First-principles data

Crystal & Symmetry & Theory & Resistivity at room temperature with current parallel to a [micro-ohm cm] & Electrical resistivity along the c axis at room temperature [micro-ohm cm] \\
\hline
LiRh2Si2 & P4/mbm & DFT (r2SCAN) & 25 & 26 \\